Crystal; Symmetry; Case; Method; Result
YRhPdSn; F-43m; 119Sn Mössbauer spectrum; r²SCAN; "isomer shift against CaSnO3 or SnO2 (Sn) 1.51 mm/s; quadrupole splitting (Sn) 0.00 mm/s"
Ca5Sn2As; I4/mcm; 119Sn Mössbauer spectrum; r²SCAN; "isomer shift against CaSnO3 or SnO2 (Sn) 1.85 mm/s; quadrupole splitting (Sn) -1.73 mm/s; field gradient Vzz (Sn) 20.3 ×10²¹ V/m²; field gradient's asymmetry (Sn) 0.41"
Sr2Cu4SnAs3; P-4m2; 119Sn Mössbauer spectroscopy; r²SCAN; "isomer shift against CaSnO3 or SnO2 (Sn) 2.23 mm/s; quadrupole splitting (Sn) 2.25 mm/s; field gradient Vzz (Sn) -27.1 ×10²¹ V/m²; field gradient's asymmetry (Sn) 0.00"
TiNb4Sn; Cmmm; 119Sn Mössbauer spectrum; r²SCAN; "isomer shift against CaSnO3 or SnO2 (Sn) 1.52 mm/s; quadrupole splitting (Sn) -0.33 mm/s; field gradient Vzz (Sn) 3.52 ×10²¹ V/m²; field gradient's asymmetry (Sn) 0.94"
BaAg2SnTeS3; P1; 119Sn Mössbauer spectroscopy; r2SCAN+rVV10; "isomer shift against CaSnO3 or SnO2 (Sn) 1.48 mm/s; quadrupole splitting (Sn) -0.21 mm/s; field gradient Vzz (Sn) 2.34 ×10²¹ V/m²; field gradient's asymmetry (Sn) 0.67"
NaNpSn2I8; P2/m; 119Sn Mössbauer spectroscopy; r²SCAN; "isomer shift against CaSnO3 or SnO2 (Sn) 4.02 mm/s; quadrupole splitting (Sn) -0.30 mm/s; field gradient Vzz (Sn) 3.34 ×10²¹ V/m²; field gradient's asymmetry (Sn) 0.75"
SrSnS2; P4/mmm; 119Sn Mössbauer spectroscopy; r2SCAN+rVV10; "isomer shift against CaSnO3 or SnO2 (Sn) 3.82 mm/s; quadrupole splitting (Sn) 0.02 mm/s; field gradient Vzz (Sn) -0.23 ×10²¹ V/m²; field gradient's asymmetry (Sn) 0.00"
YRh2Sn; P4/mmm; 119Sn Mössbauer spectrum; r²SCAN; "isomer shift against CaSnO3 or SnO2 (Sn) 1.59 mm/s; quadrupole splitting (Sn) -0.79 mm/s; field gradient Vzz (Sn) 9.56 ×10²¹ V/m²; field gradient's asymmetry (Sn) 0.00"
quaternary Heusler MnCoNiSn; F-43m; 119Sn Mössbauer spectrum; r²SCAN; "isomer shift against CaSnO3 or SnO2 (Sn) 1.25 mm/s; quadrupole splitting (Sn) 0.00 mm/s"
Tl2ZnSnTe4; I-42m; 119Sn Mössbauer spectrum; r2SCAN+rVV10; "isomer shift against CaSnO3 or SnO2 (Sn) 1.91 mm/s; quadrupole splitting (Sn) 0.03 mm/s; field gradient Vzz (Sn) -0.31 ×10²¹ V/m²; field gradient's asymmetry (Sn) 0.00"
La6Ag5Sn; Immm; 119Sn Mössbauer spectroscopy; r²SCAN; "isomer shift against CaSnO3 or SnO2 (Sn) 1.95 mm/s; quadrupole splitting (Sn) -0.17 mm/s; field gradient Vzz (Sn) 1.80 ×10²¹ V/m²; field gradient's asymmetry (Sn) 0.91"
Na3CeSn2Se6; C2/m; 119Sn Mössbauer spectroscopy; r2SCAN+rVV10; "isomer shift against CaSnO3 or SnO2 (Sn) 3.18 mm/s; quadrupole splitting (Sn) 0.01 mm/s; field gradient Vzz (Sn) -0.088 ×10²¹ V/m²; field gradient's asymmetry (Sn) 0.37"